{"formula": "titanium vanadium platinum carbide (Ti2VPtC)", "sg": "P4/mmm, tetragonal", "xc": "r²SCAN", "states at the Fermi level [per eV per atom]": 0.52}
{"formula": "manganese silver gold sulfide (MnAg2AuS4)", "sg": "I-42m, tetragonal", "case": "+1% (001) biaxial strain, out-of-plane dimension fixed", "xc": "r2SCAN+rVV10", "density of states within about 0.2 eV of the Fermi level [states/eV per atom]": 0.498, "spin polarisation near the Fermi level [%]": 48.50, "largest spin moment on one atom [μB]": 3.086, "energy relative to the unstrained cell [meV/atom]": 2.004, "mean in-plane stress, positive in tension [GPa]": 1.427}
{"formula": "barium manganese chloride (BaMnCl5)", "sg": "Cc, monoclinic", "xc": "r2SCAN+U+rVV10", "quadrupole coupling size (Mn) [MHz]": 9.40, "highest NQR line (Mn) [MHz]": 2.59}
{"formula": "La3Mg3Ga8 intermetallic", "sg": "Immm, orthorhombic", "xc": "r²SCAN", "colour CIELAB (L*)": 82, "colour CIELAB (a*)": 1, "colour CIELAB (b*)": -1, "colour CIELAB (C*)": 2}
{"formula": "film of ZnGa2O4(100) on Nb2Se9(001)", "xc": "r2SCAN+rVV10 with HSE06 band edges", "valence offset (film less substrate) [eV]": -3.50, "conduction offset (film less substrate) [eV]": -0.57}
{"formula": "titanium copper carbide (Ti4CuC2)", "sg": "Cmcm, orthorhombic", "xc": "r²SCAN", "formation energy [eV/atom]": -0.64}
{"formula": "potassium sodium cerium oxide (K2Na2CeO4)", "sg": "C2/m, monoclinic", "xc": "r²SCAN", "hole mass (at 9° from the normal to the ab plane) [m_e]": 3.6, "hole mass (along b) [m_e]": 35}
{"formula": "Ba3Sr3Mg3Zn2HgN3", "sg": "Pmmm, orthorhombic", "xc": "GGA-PBEsol", "longitudinal speed of sound in a polycrystal [km/s]": 3.920, "transverse speed of sound in a polycrystal [km/s]": 2.252, "elastic Debye temperature [K]": 254.4}